Crystal; Symmetry; observed; Theory; Result
sodium gadolinium oxide (NaGdO2); I41/amd, #141; -; DFT-HSE06; computed minimum direct energy gap 5.44 eV
rubidium strontium protactinium sulfide (Rb2SrPaS4); P2/m, #10; -; DFT-HSE06; computed minimum direct energy gap 2.10 eV
Bi4GeTe7; P-3m1; band gap 0.21 eV (electrical resistivity); DFT-HSE06; computed minimum direct energy gap 1.01 eV
HfCaTeO6; P-31c, #163; -; DFT-HSE06; "computed minimum direct energy gap 5.06 eV; bandgap calculated with spin–orbit coupling (SOC) 4.99 eV; computed E_g^dir (with SOC) 5.04 eV"
C11H16O2; P21, #4; -; r2SCAN+rVV10; computed minimum direct energy gap 3.56 eV